Calculated properties

Formula & Space group & Case & Functional & Remark & Result \\
\hline
alpha-SrGeO$_3$ & - & (10$\bar{1}$) face, O termination above Sr & DFT-r2SCAN & - & filled surface states above valence top 0.64 eV; tensile surface stress averaged over directions 0.1 N/m \\
Eu$_3$Ag$_2$ & P4/mbm, No. 127 & (100) face, Eu termination above Ag and, on the other side, Ag termination above Eu & DFT-r2SCAN & - & mean surface energy 0.68 J/m²; mean tensile surface stress averaged over directions 0.4 N/m \\
SrZn$_2$AlSi & Imm2, No. 44 & - & DFT-r2SCAN & - & shear modulus 54.3 GPa; Young's modulus 128 GPa; Poisson ratio 0.18; density 4.65 g/cm³; hydrostatic bulk modulus 66.9 GPa; universal anisotropy index 0.14 \\
ordered TaTe$_{0.25}$Se$_{1.75}$ & P3m1, No. 156 & - & r2SCAN+D3(BJ) & doubtful: the cell and its end members may not have kept one structure & energy of mixing from TaSe2 and TaTe2 in the P-3m1 structure 6.862 meV/atom \\
PaMo$_4$O$_{12}$ & I4/mmm, No. 139 & - & DFT-HSE06 & - & sizes of the largest moments within atomic spheres (Mo) 0.67 μB; sizes of the largest moments within atomic spheres (Pa) 0.14 μB \\
CsSmO2 & R-3m & - & DFT-HSE06 & - & net magnetic moment 1.25 μB/atom \\
CeMgInCl$_6$ & P$\bar{3}$1c, No. 163 & - & r2SCAN+U & - & nearest neighbours (Mg–Cl) 2.52 Å; nearest neighbours (Ce–Cl) 2.77 Å; nearest neighbours (In–Cl) 3.20 Å \\
Y$_2$Se$_3$ & Fddd, No. 70 & selenium monovacancy, atomic position 16e: 0.37, 0.12, 0.12 & DD-RSH-CAM & further charges may be stable & transition level above valence band (+2/+1) 1.81 eV; transition level below conduction band (+2/+1) 0.62 eV \\